Simulation summary

When Ag1 Co2 Ge1 in Fm-3m, No. 225 (constrained to the LiCo2Ge lattice) is calculated with SCAN, the net magnetic moment μ is 0.4 μB per atom.